DFT results

Within r2SCAN+rVV10, Pnma PdSi (101) deposited on Cmcm Nb₂B₃ (010) is found to have a separation work of 3.78 J m-2, a shortest film–substrate distance of 2.18 Å and a contact potential across the interface of 0.681 eV.